sodium hexafluoroscandate (P2$_{1}$/c), V$_\text{F}$ defect, site 4e at 0.15 0.18 0.45 | DD-RSH-CAM | trap level E$_{t}$ − E$_{v}$ (+/0): 10.87 eV | trap depth E$_{c}$ − E$_{t}$ (+/0): 3.06 eV | trap level E$_{t}$ − E$_{v}$ (0/−): 11.74 eV | trap depth E$_{c}$ − E$_{t}$ (0/−): 2.20 eV
amorphous Si82Mg18 oxide | r2SCAN+rVV10 (remark: a learned potential made the glass; this method failed its lab check; its conductivities tend to be low) | κ$_{AF}$(600 K): 1.15 W/mK
RhPdIn$_{2}$ (Pm-3m) | vdW-DF-C09 (remark: doubtful: it includes the strain energy of another functional's geometry) | E$_{form}$: -0.43 eV per atom
HfZr$_{3}$Ni$_{2}$Ga$_{6}$ (R3m) | r2SCAN meta-GGA | density of states within about 0.4 eV of the Fermi energy: 0.720 states/eV per atom | highest Γ-point phonon frequency of the simulation cell: 293.2 1/cm | E$_{mix}$ (ref. Hf$_{2}$NiGa$_{3}$ and Zr$_{2}$NiGa$_{3}$, both R-3m): 0.733 meV per atom
EuPb2Bi (P4/mmm) | r2SCAN+rVV10 | average Bader charge of Eu: 1.23 e | average Bader charge of Pb: -0.28 e | average Bader charge of Bi: -0.67 e
Rb2Pu2ZrSe6 (C2/m) | r2SCAN+rVV10 shifted to the HSE06 gap | refractive index n (λ → ∞): 2.34 | high-frequency dielectric constant: 5.48 | refractive index n (λ = 589 nm): 2.60 | long-wavelength birefringence: 0.339 | birefringence value (Δn) at λ = 589 nm: 0.615 | direct absorption edge (α = 1 μm⁻¹): 2.31 eV
NaGdOSe (I-4m2) | r2SCAN meta-GGA | Gd NQCC (absolute value): 500 MHz | highest ν$_{NQR}$(Gd): 254 MHz | V$_{zz}$(Se): -1.83 ×10²¹ V/m² | EFG asymmetry (Se): 0.99
Tl$_{2}$VCl$_{5}$ (P4/mmm) | HSE06 hybrid DFT | calculated minimum direct band gap: 2.97 eV | calculated electronic band gap E$_{g}$ with SOC included: 2.84 eV
ErOsIr (Imma), (110) facet | r2SCAN meta-GGA | workfunction: 3.97 eV
V$_{15}$Au (Pmmm) | r2SCAN meta-GGA | E$_{form}$: -0.02 eV per atom
Cd$_{4}$SeS$_{3}$ (Pmn2$_{1}$), Fe$_\text{Cd}$ defect, site 4b at 0.24 0.66 0.98 | HSE06 hybrid DFT | trap level E$_{t}$ − E$_{v}$ (+/0): 0.64 eV | trap depth E$_{c}$ − E$_{t}$ (+/0): 1.40 eV
Yb$_{5}$Re$_{2}$O$_{12}$ (C2/m) | r2SCAN meta-GGA | E$_{form}$: -2.92 eV per atom